First-principles data

Task: estimate the r2SCAN result for LuPdAgSn (F-43m).
Answer: net moment per formula unit 0.00 μB

Task: estimate the r2SCAN result for AuOCl (R-3).
Answer: magnetic moment 0.00 μB per formula unit

Task: estimate the r2SCAN result for Zn2AuAlS4 (I-42m).
Answer: magnetic moment 0.00 μB per formula unit

Task: estimate the r2SCAN+D4 result for C3H6P2O3 (Pmn21).
Answer: magnetic moment 0.00 μB/formula unit

Q: What does r2SCAN+rVV10 give for Cs3Zn2InBi3 (Pmmn)?
A: The net moment is 0.00 μB/formula unit.

Task: estimate the r2SCAN result for inverse Heusler Co2FeAl (F-43m).
Answer: net magnetic moment 5.78 μB per formula unit

Q: What does r2SCAN give for Hf5NiSb3 (P63/mcm)?
A: The magnetic moment per formula unit is 0.00 μB.

Task: estimate the r2SCAN result for MgWN2 (P21/m).
Answer: net moment per formula unit 0.00 μB

Task: estimate the PBEsol result for Gd3CuO6 (P-1).
Answer: magnetic moment 0.00 μB per formula unit

Task: estimate the PBEsol result for MnFe2Al (F-43m) (remark: not the ground state).
Answer: total magnetization 6.73 μB per formula unit

Task: estimate the r2SCAN result for Fe5Co6Al (C2/m) (remark: another spin order may be lower).
Answer: net moment 24.78 μB/formula unit

Q: What does r2SCAN give for Ag2MgSiSe3S (Pc)?
A: The total magnetic moment per formula unit is 0.00 μB.

Task: estimate the r2SCAN result for U2O3(PO4)2 (I4/mmm).
Answer: magnetic moment 0.00 μB/formula unit

Q: What does r2SCAN+rVV10 give for Na2Se (I41/acd)?
A: The net moment per formula unit is 0.00 μB.

Task: estimate the r2SCAN result for K16Na16HfO3(TeO3)15 (P3).
Answer: total spin moment 0.00 μB/formula unit

Task: estimate the r2SCAN result for CoIn2SnO6 (R3).
Answer: magnetic moment 0.00 μB/formula unit

Task: estimate the r2SCAN+rVV10 result for HgTaSe2 (P-6m2).
Answer: magnetic moment per formula unit 0.75 μB

Task: estimate the PBEsol result for B2 NiMn (Pm-3m).
Answer: magnetic moment 4.31 μB/formula unit

Q: What does PBEsol give for Li2VGaO4 (P2/m) (remark: another spin order may be lower)?
A: The magnetic moment is 2.0 μB per formula unit.

Q: What does r2SCAN give for CaZrO3 (R3c)?
A: The magnetic moment is 0.00 μB/formula unit.

Task: estimate the r2SCAN result for YZr5N8 (I-4).
Answer: total magnetic moment 0.00 μB/formula unit

Q: What does HSE06 give for Cd2SiO4 (I-4)?
A: The M_tot per f.u. is 0.00 Bohr magnetons.

Task: estimate the r2SCAN+rVV10 result for CsTiPt5Pb2 (P4/mmm).
Answer: magnetic moment 0.00 μB per formula unit

Q: What does PBE give for LuOCl (P4/nmm)?
A: The total magnetic moment is 0.00 μB per formula unit.

Task: estimate the HSE06 result for Ag2CdSiSe2S2 (C2).
Answer: net moment per formula unit 0.00 μB

Q: What does HSE06 give for CrNi2 (P63/mmc) (remark: doubtful: the cell isn't fully relaxed; another spin order may be lower)?
A: The magnetic moment is 5.01 μB per formula unit.

Task: estimate the r2SCAN result for Ba2ZnAs2 (Ibam).
Answer: total spin moment per formula unit 0.00 μB

Q: What does r2SCAN+rVV10 give for Fr2AgTaSe4 (C2)?
A: The total magnetic moment per formula unit is 0.00 μB.

Q: What does BEEF-vdW give for Co2Pt3Ni2 (R3m) (remark: another spin order may be lower)?
A: The magnetic moment is 5.75 μB per formula unit.

Task: estimate the HSE06 result for Cs2TlAlH6 (Fm-3m).
Answer: magnetic moment 0.00 μB per formula unit

Task: estimate the r2SCAN result for γ-brass Cu9Al4.
Answer: net moment 0.00 μB/formula unit

Task: estimate the r2SCAN+rVV10 result for Mn12Si3Ge (Pm-3m) (remark: doubtful: the cell isn't fully relaxed; another spin order may be lower).
Answer: total spin moment 4.0 μB/formula unit